Simulation summary

Compound  Symmetry  Functional  Result
intermetallic PtAg₂Au₂  Cm  r²SCAN  volume of the unit cell 168.8 Å³; number of formula units Z 2
spinel In₂CdO₄  -  SevenNet-l3i5 (machine-learned potential)  volume of the unit cell (Z = 8) 810.9 Å³
Au₂LaSbAs  P4/nmm  r2SCAN+SOC  unit cell volume (Z = 2) 234.5 Å³
lanthanum tin lead oxide La₄Sn₃PbO₄  I4mm  r²SCAN  volume of the conventional unit cell 568.0 Å³; number of atoms in the cell 24